Calculations on Y$_5$ZnTe$_4$ in I4/m, no. 87 with r2SCAN yield an unscreened plasma frequency ω$_p$ from the r²SCAN functional of 2.39 eV, a r2SCAN resistivity of a square wire of width 8 nm at 300 K of 77.6 uOhm cm, a r2SCAN electron-phonon resistivity at 77 K in the Ziman approximation of 10.03 uOhm cm, a τ$_{Drude}$ (300 K, r2SCAN) of 15.9 fs, a r2SCAN phonon-limited TCR at 300 K of 0.350 % per K and a ratio of the largest to the smallest principal resistivity calculated with r2SCAN of 1.23.